DFT results

[r2SCAN] Sm2CoGe2 in C2/m: highest spin magnetic moment μ_spin in any atom-centred sphere with 4f moments left out = 1.40 μB
[r²SCAN+U] T′-Sm2CuO4: highest spin magnetic moment μ_spin in any atom-centred sphere with 4f moments left out = 0.56 μB